First-principles data

According to r²SCAN+rVV10, lithium orthoniobate (P2/c) has a unit cell volume (16 atoms) of 146.9 Å³.

According to SevenNet-0 (machine-learned potential), cohenite (iron carbide) has a unit cell volume of 151.8 Å³ and a number of atoms in the cell of 16.

According to r²SCAN, lead scandium antimonate (Imm2) has a unit cell volume of 271.0 Å³ and a number of formula units Z of 2.

At the DFT-LDA level, RbScTe2 (P63/mmc) shows a unit cell volume (Z = 2) of 250.5 Å³ and a volume per atom of 31.32 Å³.

According to r²SCAN, HfCoSn (F-43m) has a unit cell volume (12 atoms) of 227.4 Å³.

At the PET-OMat-S (machine-learned potential) level, Ti2TaNbSi2Ge2 (Pmm2) shows a unit cell volume of 128.0 Å³ and a number of formula units Z of 1.

According to r²SCAN, RbNa2VO4 (I-42m) has a unit cell volume of 250.1 Å³ and a number of atoms in the cell of 16.

According to GGA-PBE, InP (P-6m2) has a unit cell volume (2 atoms) of 43.91 Å³ and a volume per atom of 21.95 Å³.